Simulation summary

We ran DFT (LDA) on Ag3Sn (P-6m2, hexagonal) and found that its unit-cell volume is 71.76 Å³ and its number of formula units Z is 1.
We ran MACE-MPA-0 (machine-learned potential) on MgSnN2 (R3m, rhombohedral) and found that its volume of the conventional unit cell (hexagonal axes, Z = 3) is 175.4 Å³ and its volume per atom is 14.62 Å³.
When NbWRu2Co2 (Imm2, orthorhombic) is calculated with DFT-PBEsol, the cell volume V is 161.0 Å³ and the number of formula units Z is 2.
We ran PW91 on BaCaHf2O6 (P4/mmm, tetragonal) and found that its cell volume V is 142.9 Å³ and its number of atoms in the cell is 10.
We ran DFT-r2SCAN on Sr4MgIn3 (Im-3m, cubic) and found that its volume of the unit cell (Z = 2) is 542.6 Å³ and its volume per atom is 33.91 Å³.
We ran DFT-r2SCAN on InNa3S2 (Pmmm, orthorhombic) and found that its cell volume V (Z = 1) is 166.6 Å³.
When ordered Rb0.8K0.2H (R-3m, rhombohedral) is calculated with DFT (LDA), the unit-cell volume (hexagonal axes, 30 atoms) is 677.9 Å³ and the volume per atom is 22.60 Å³.
We ran DFT-PBEsol on TaPt2 (Immm, orthorhombic) and found that its unit cell volume (Z = 2) is 93.37 Å³.
When L12 Pd3Sn (Pm-3m) is calculated with rev-vdW-DF2, the cell volume V is 66.46 Å³ and the number of atoms in the cell is 4.
We ran DFT-r2SCAN on Co2RhGa4 (I4/mmm, tetragonal) and found that its unit-cell volume is 193.3 Å³ and its number of formula units Z is 2.
We ran DFT-r2SCAN on ordered Cu2Se0.375S0.625 (P1, triclinic) and found that its cell volume V is 377.5 Å³ and its number of atoms in the cell is 24.
When In2CuGa3O6 (C2/m, monoclinic) is calculated with DFT-HSE06, the conventional cell volume is 292.9 Å³ and the number of atoms in the cell is 24.
We ran DFT-r2SCAN on Mg5In (P-62m, hexagonal) and found that its unit cell volume is 134.8 Å³ and its number of atoms in the cell is 6.
When zinc-blende Sn0.5Ge0.5 is calculated with DFT-PBEsol, the conventional cell volume (8 atoms) is 228.4 Å³ and the volume per atom is 28.55 Å³.
We ran DFT-PBE on ZrTa (P-3m1) and found that its cell volume V (Z = 2) is 82.51 Å³.
We ran DFT-r2SCAN on Tl2O3 (Pbcn, orthorhombic) and found that its unit cell volume (Z = 4) is 280.0 Å³.
We ran PET-OMat-S (machine-learned potential) on Fe2Rh4SnPb (Cmmm) and found that its unit cell volume (Z = 2) is 250.2 Å³.
We ran DFT-r2SCAN on LuRh3Ge2 (P6/mmm, hexagonal) and found that its unit cell volume is 99.12 Å³, its number of atoms in the cell is 6 and its volume per atom is 16.52 Å³.
When NbFeB (Fmmm, orthorhombic) is calculated with DFT-PBE, the volume of the unit cell is 275.9 Å³ and the number of formula units Z is 8.
We ran DFT (LDA) on HfWO4 (I-4m2, tetragonal) and found that its volume of the conventional unit cell is 144.2 Å³ and its number of formula units Z is 2.
When KCNTe (Pbcm, orthorhombic) is calculated with vdW-DF, the unit cell volume (16 atoms) is 449.2 Å³.
We ran r2SCAN+rVV10 on LiIn3AlAs3Se2 (Imm2, orthorhombic) and found that its volume of the unit cell (20 atoms) is 520.0 Å³ and its volume per atom is 26.00 Å³.
When YCoGa5 (P4/mmm, tetragonal) is calculated with DFT-PBE, the unit-cell volume is 122.1 Å³ and the number of atoms in the cell is 7.
When TaNi6Zn (P-6m2, hexagonal) is calculated with r2SCAN+rVV10, the conventional cell volume is 91.17 Å³ and the number of atoms in the cell is 8.
We ran r2SCAN+U on CaCoO2 (R-3m, rhombohedral) and found that its volume of the unit cell (hexagonal axes, 12 atoms) is 137.6 Å³ and its volume per atom is 11.47 Å³.
We ran PET-OMat-S+D3(BJ) (machine-learned potential) on Bi3SbSTe5 (P1, triclinic) and found that its unit cell volume (Z = 1) is 323.0 Å³ and its volume per atom is 32.30 Å³.
We ran r2SCAN+rVV10 on GeO (Pmn2_1, orthorhombic) and found that its cell volume (Z = 2) is 61.31 Å³ and its volume per atom is 15.33 Å³.
We ran DFT-r2SCAN on Ag2CuSnSe4 (I-42m, tetragonal) and found that its unit-cell volume (Z = 2) is 406.3 Å³ and its volume per atom is 25.39 Å³.
When K2AgAs (P63/mmc) is calculated with DFT-PBEsol, the unit cell volume is 224.3 Å³ and the number of formula units Z is 2.
We ran DFT-PBE on Mn3CuAu2Sn2 (Amm2, orthorhombic) and found that its cell volume is 271.5 Å³, its number of formula units Z is 2 and its volume per atom is 16.97 Å³.
We ran DFT-r2SCAN on MnCo4Ge6 (I-42m) and found that its unit cell volume (Z = 2) is 317.0 Å³ and its volume per atom is 14.41 Å³.
When RbCeTe2 (R-3m, rhombohedral) is calculated with DFT-r2SCAN, the volume of the conventional unit cell (hexagonal axes, Z = 3) is 484.1 Å³.